Q: What does HSE give for a pair made of fluorine on the oxygen site and carbon on the oxygen site in monoclinic gallium oxide (remark: C_O–F_O(+5) may not be converged)?
A: The E$_b$ for $\mathrm{C_{O}}^{4+}$ + $\mathrm{F_{O}}^{+}$ ⇌ ($\mathrm{C_{O}}$–$\mathrm{F_{O}}$)$^{5+}$ (energy released on pairing) is -1.19 eV.

Task: estimate the HSE result for a pair made of an aluminum vacancy and carbon on the aluminum site in corundum (alumina) (remark: v_Al(+2) can rearrange into a lower defect; the host may rearrange around v_Al(+2); v_Al can rearrange into a lower defect).
Answer: E$_b$ for $\mathrm{C_{Al}}^{+}$ + $\mathrm{V_{Al}}^{2+}$ ⇌ ($\mathrm{C_{Al}}$–$\mathrm{V_{Al}}$)$^{3+}$ (energy released on pairing) 0.74 eV

Task: estimate the HSE result for N on O's site next to a vacancy of O in monoclinic ZrO2 (space group P21/c) (remark: the host may rearrange around N_O–v_O(+7); N_O–v_O(+7) may not be converged).
Answer: E$_b$ for Fermi level at the host's own trapped hole's level (energy released on pairing) -0.90 eV

Q: What does r²SCAN give for Mg on Si's site next to N on O's site in α-quartz SiO2 (space group P3221) (remark: Mg_Si–N_O(-3) may not be converged; Mg_Si–N_O can rearrange into a lower defect)?
A: The E$_b$ for $\mathrm{Mg_{Si}}^{2-}$ + $\mathrm{N_{O}}^{-}$ ⇌ ($\mathrm{Mg_{Si}}$–$\mathrm{N_{O}}$)$^{3-}$ (energy released on pairing) is -2.05 eV.

Q: What does HSE give for a pair made of a germanium vacancy and antimony on the germanium site in argutite (germanium dioxide) (remark: the host may rearrange around Sb_Ge–v_Ge(+3); a lower state of Sb_Ge–v_Ge(+3) may be missing; v_Ge(0) can rearrange into a lower defect; the host may rearrange around v_Ge(0); v_Ge can rearrange into a lower defect)?
A: The E$_b$ for Fermi level at the valence band maximum (energy released on pairing) is 1.53 eV.

Task: estimate the HSE result for a vacancy of O next to a vacancy of Zr in HfZrO4 (space group Pc) (an ordered alloy) (remark: v_O–v_Zr(-6) may not be converged; v_Zr can rearrange into a lower defect).
Answer: E$_b$ for Fermi level at the conduction band minimum (energy released on pairing) -0.49 eV

Task: estimate the r²SCAN result for W on Mo's site next to interstitial H in 2H-MoS2 (space group P63/mmc).
Answer: E$_b$ for $\mathrm{W_{Mo}}^{0}$ + $\mathrm{H_{i}}^{+}$ ⇌ ($\mathrm{W_{Mo}}$–$\mathrm{H_{i}}$)$^{+}$ (energy released on pairing) -0.04 eV, E$_b$ for $\mathrm{W_{Mo}}^{0}$ + $\mathrm{H_{i}}^{0}$ ⇌ ($\mathrm{W_{Mo}}$–$\mathrm{H_{i}}$)$^{0}$ (energy released on pairing) -0.03 eV and E$_b$ for $\mathrm{W_{Mo}}^{0}$ + $\mathrm{H_{i}}^{-}$ ⇌ ($\mathrm{W_{Mo}}$–$\mathrm{H_{i}}$)$^{-}$ (energy released on pairing) -0.04 eV

Q: What does HSE give for a pair made of an oxygen vacancy and potassium on the tin site in tetragonal tin monoxide?
A: The E$_b$ for Fermi level at the valence band maximum (energy released on pairing) is 0.73 eV, the E$_b$ for Fermi level in the middle of the gap (energy released on pairing) is 0.67 eV and the E$_b$ for neutral pair from neutral constituents (energy released on pairing) is 0.67 eV.

Task: estimate the HSE result for a pair made of an arsenic antisite on the boron site and an arsenic antisite on the boron site in cubic boron arsenide.
Answer: E$_b$ for $\mathrm{As_{B}}^{+}$ + $\mathrm{As_{B}}^{2+}$ ⇌ ($\mathrm{As_{B}}$–$\mathrm{As_{B}}$)$^{3+}$ (energy released on pairing) -0.77 eV, E$_b$ for $\mathrm{As_{B}}^{+}$ + $\mathrm{As_{B}}^{+}$ ⇌ ($\mathrm{As_{B}}$–$\mathrm{As_{B}}$)$^{2+}$ (energy released on pairing) -0.30 eV, E$_b$ for $\mathrm{As_{B}}^{0}$ + $\mathrm{As_{B}}^{+}$ ⇌ ($\mathrm{As_{B}}$–$\mathrm{As_{B}}$)$^{+}$ (energy released on pairing) 0.27 eV and E$_b$ for $\mathrm{As_{B}}^{0}$ + $\mathrm{As_{B}}^{0}$ ⇌ ($\mathrm{As_{B}}$–$\mathrm{As_{B}}$)$^{0}$ (energy released on pairing) 0.57 eV

Task: estimate the HSE result for Li on Zn's site next to S on O's site in wurtzite ZnO (space group P63mc) (remark: Li_Zn–S_O(+3) has rearranged away from the named sites; Li_Zn–S_O(+3) may not be converged; a level of Li_Zn(0) may be missing; Li_Zn probably holds its hole too weakly here; the host may rearrange around S_O(+2)).
Answer: E$_b$ for $\mathrm{Li_{Zn}}^{0}$ + $\mathrm{S_{O}}^{2+}$ + h⁺ ⇌ ($\mathrm{Li_{Zn}}$–$\mathrm{S_{O}}$)$^{3+}$ (energy released on pairing) 2.80 eV

Q: What does HSE give for Zn on Si's site next to interstitial Co in diamond cubic Si (space group Fd-3m)?
A: The E$_b$ for $\mathrm{Zn_{Si}}^{0}$ + $\mathrm{Co_{i}}^{+}$ ⇌ ($\mathrm{Zn_{Si}}$–$\mathrm{Co_{i}}$)$^{+}$ (energy released on pairing) is 0.80 eV, the E$_b$ for $\mathrm{Zn_{Si}}^{-}$ + $\mathrm{Co_{i}}^{+}$ ⇌ ($\mathrm{Zn_{Si}}$–$\mathrm{Co_{i}}$)$^{0}$ (energy released on pairing) is 1.04 eV and the E$_b$ for $\mathrm{Zn_{Si}}^{2-}$ + $\mathrm{Co_{i}}^{+}$ ⇌ ($\mathrm{Zn_{Si}}$–$\mathrm{Co_{i}}$)$^{-}$ (energy released on pairing) is 1.29 eV.

Task: estimate the HSE result for a pair made of a silicon antisite on the carbon site and phosphorus on the carbon site in 4H-silicon carbide.
Answer: E$_b$ for Fermi level at the valence band maximum (energy released on pairing) -0.24 eV, E$_b$ for Fermi level in the middle of the gap (energy released on pairing) -0.01 eV, E$_b$ for Fermi level at the conduction band minimum (energy released on pairing) -0.01 eV and E$_b$ for neutral pair from neutral constituents (energy released on pairing) -0.01 eV

Q: What does PBE0 give for a pair made of a silicon vacancy and phosphorus on the silicon site in HfSiO$_4$ (hafnium silicate) (space group I4$_1$/amd) (remark: P_Si–v_Si(-5) has rearranged away from the named sites; P_Si–v_Si(-5) may not be converged; P_Si–v_Si can rearrange into a lower defect; v_Si(-4) may not be converged; v_Si can rearrange into a lower defect)?
A: The E$_b$ for $\mathrm{P_{Si}}^{-}$ + $\mathrm{V_{Si}}^{4-}$ ⇌ ($\mathrm{P_{Si}}$–$\mathrm{V_{Si}}$)$^{5-}$ (energy released on pairing) is -0.68 eV.

Q: What does HSE give for a pair made of carbon at a substitutional site and carbon at a substitutional site in diamond-cubic germanium?
A: The E$_b$ for $\mathrm{C_{Ge}}^{0}$ + $\mathrm{C_{Ge}}^{0}$ ⇌ ($\mathrm{C_{Ge}}$–$\mathrm{C_{Ge}}$)$^{0}$ (energy released on pairing) is -1.11 eV, the E$_b$ for $\mathrm{C_{Ge}}^{0}$ + $\mathrm{C_{Ge}}^{0}$ + e⁻ ⇌ ($\mathrm{C_{Ge}}$–$\mathrm{C_{Ge}}$)$^{-}$ (energy released on pairing) is -0.88 eV, the E$_b$ for $\mathrm{C_{Ge}}^{0}$ + $\mathrm{C_{Ge}}^{0}$ + 2 e⁻ ⇌ ($\mathrm{C_{Ge}}$–$\mathrm{C_{Ge}}$)$^{2-}$ (energy released on pairing) is -0.76 eV and the E$_b$ for $\mathrm{C_{Ge}}^{0}$ + $\mathrm{C_{Ge}}^{0}$ + 3 e⁻ ⇌ ($\mathrm{C_{Ge}}$–$\mathrm{C_{Ge}}$)$^{3-}$ (energy released on pairing) is -0.69 eV.

Q: What does HSE give for a pair made of a fluorine interstitial and indium on the hafnium site in monoclinic hafnium oxide (remark: In_Hf–F_i can rearrange into a lower defect; F_i can rearrange into a lower defect)?
A: The E$_b$ for $\mathrm{In_{Hf}}^{-}$ + $\mathrm{F_{i}}^{-}$ ⇌ ($\mathrm{In_{Hf}}$–$\mathrm{F_{i}}$)$^{2-}$ (energy released on pairing) is -0.06 eV.

Q: What does HSE give for a pair made of a hydrogen interstitial and an oxygen vacancy in cubic scandium oxide (space group Ia$\bar{3}$) (remark: the atom fills the vacancy)?
A: The E$_b$ for Fermi level in the middle of the gap (energy released on pairing) is 0.97 eV and the E$_b$ for neutral pair from neutral constituents (energy released on pairing) is 3.21 eV.

Q: What does HSE give for a pair made of a fluorine interstitial and a fluorine interstitial in bixbyite indium oxide (space group Ia$\bar{3}$) (remark: F_i–F_i(+1) can rearrange into a lower defect; F_i–F_i can rearrange into a lower defect; F_i(+1) can rearrange into a lower defect; F_i can rearrange into a lower defect)?
A: The E$_b$ for $\mathrm{F_{i}}^{0}$ + $\mathrm{F_{i}}^{+}$ ⇌ ($\mathrm{F_{i}}$–$\mathrm{F_{i}}$)$^{+}$ (energy released on pairing) is 0.12 eV.

Q: What does HSE give for a pair made of sulfur on the phosphorus site and oxygen on the phosphorus site in 3C-gallium phosphide?
A: The E$_b$ for Fermi level at the valence band maximum (energy released on pairing) is -0.20 eV.

Task: estimate the r²SCAN result for a pair made of tungsten on the indium site and nitrogen on the oxygen site in InGaZnO$_4$ (IGZO) (space group P2/m) (compositionally ordered alloy).
Answer: E$_b$ for $\mathrm{N_{O}}^{0}$ + $\mathrm{W_{In}}^{2+}$ ⇌ ($\mathrm{N_{O}}$–$\mathrm{W_{In}}$)$^{2+}$ (energy released on pairing) 1.69 eV and E$_b$ for $\mathrm{N_{O}}^{-}$ + $\mathrm{W_{In}}^{2+}$ ⇌ ($\mathrm{N_{O}}$–$\mathrm{W_{In}}$)$^{+}$ (energy released on pairing) 1.33 eV

Q: What does HSE give for Ge on Al's site next to Y on Al's site in wurtzite AlN (space group P63mc) (remark: the host may rearrange around Ge_Al–Y_Al(-2); some electrons of Ge_Al–Y_Al(-2) may be the host's own; a lower state of Ge_Al–Y_Al(-2) may be missing)?
A: The E$_b$ for Fermi level at the conduction band minimum (energy released on pairing) is 0.41 eV.

Q: What does HSE give for S on P's site next to a vacancy of In in zinc-blende InP (space group F-43m) (remark: S_P–v_In can rearrange into a lower defect; v_In can rearrange into a lower defect)?
A: The E$_b$ for Fermi level in the middle of the gap (energy released on pairing) is 1.19 eV and the E$_b$ for Fermi level at the conduction band minimum (energy released on pairing) is 1.41 eV.

Task: estimate the HSE result for a pair made of a tellurium vacancy and phosphorus on the tellurium site in zinc blende cadmium telluride (remark: the host may rearrange around P_Te–v_Te(-1)).
Answer: E$_b$ for $\mathrm{P_{Te}}^{-}$ + $\mathrm{V_{Te}}^{0}$ ⇌ ($\mathrm{P_{Te}}$–$\mathrm{V_{Te}}$)$^{-}$ (energy released on pairing) 0.19 eV

Q: What does HSE give for interstitial H next to interstitial H in rhombohedral LaAlO3 (space group R-3c)?
A: The E$_b$ for $\mathrm{H_{i}}^{+}$ + $\mathrm{H_{i}}^{+}$ ⇌ ($\mathrm{H_{i}}$–$\mathrm{H_{i}}$)$^{2+}$ (energy released on pairing) is 0.06 eV and the E$_b$ for $\mathrm{H_{i}}^{-}$ + $\mathrm{H_{i}}^{+}$ ⇌ ($\mathrm{H_{i}}$–$\mathrm{H_{i}}$)$^{0}$ (energy released on pairing) is 1.92 eV.

Task: estimate the HSE result for a pair made of a hydrogen interstitial and a zinc vacancy in zinc blende ZnSe (space group F$\bar{4}$3m).
Answer: E$_b$ for Fermi level in the middle of the gap (energy released on pairing) 1.88 eV, E$_b$ for Fermi level at the conduction band minimum (energy released on pairing) 0.48 eV and E$_b$ for neutral pair from neutral constituents (energy released on pairing) 3.11 eV